When monoclinic OsBrCl3 (P2_1/c) is calculated with r2SCAN+rVV10, the average QTAIM charge of Os is 1.38 e, the average QTAIM charge of Br is -0.24 e and the average QTAIM charge of Cl is -0.38 e.
When monoclinic Ni3ZrP2 (C2/m) is calculated with r2SCAN, the average QTAIM charge of Zr is 1.74 e, the average QTAIM charge of Ni is -0.03 e and the average QTAIM charge of P is -0.83 e.
When YRh4Zn8 (I4/mmm) is calculated with r2SCAN, the average QTAIM charge of Y is 1.76 e, the average QTAIM charge of Rh is -0.80 e and the average QTAIM charge of Zn is 0.18 e.
When triclinic NiMgP2O7 (P-1) is calculated with r2SCAN+U, the average QTAIM charge of Mg is 1.79 e, the average QTAIM charge of Ni is 1.43 e, the average QTAIM charge of P is 3.90 e and the average QTAIM charge of O is -1.57 e.
When tetragonal Ga2Cu2Hf (P4/nmm) is calculated with r2SCAN, the average QTAIM charge of Hf is 1.65 e, the average QTAIM charge of Cu is -0.59 e and the average QTAIM charge of Ga is -0.23 e.
When Ni3RhSi2 (Pmc21) is calculated with r2SCAN, the average QTAIM charge of Ni is -0.27 e, the average QTAIM charge of Rh is -0.55 e and the average QTAIM charge of Si is 0.67 e.
When Y8AuGe3Te4 (R-3m) is calculated with r2SCAN+rVV10, the average QTAIM charge of Y is 1.73 e, the average QTAIM charge of Au is -1.82 e, the average QTAIM charge of Ge is -2.11 e and the average QTAIM charge of Te is -1.42 e.
We ran r2SCAN+U on Sc3MoO7 (C2221) and found that its average QTAIM charge of Sc is 2.13 e, its average QTAIM charge of Mo is 2.70 e and its average QTAIM charge of O is -1.30 e.